Computed values

1. Cd<sub>4</sub>HgSe<sub>5</sub> (space group I-4): PET-OMAD-S (machine-learned potential) volume of the conventional unit cell 565.4 Å³, number of formula units Z 2
2. CoU<sub>2</sub>F<sub>10</sub>·8H<sub>2</sub>O (space group P2<sub>1</sub>/c): r2SCAN+U+rVV10 volume of the conventional unit cell 669.7 Å³, number of atoms in the cell 74
3. KNaTe (space group Pnma): r2SCAN+rVV10 volume of the conventional unit cell 398.4 Å³, number of formula units Z 4, volume per atom 33.20 Å³
4. RhAu<sub>5</sub> (space group Amm2): r2SCAN volume of the conventional unit cell 203.4 Å³, number of formula units Z 2, volume per atom 16.95 Å³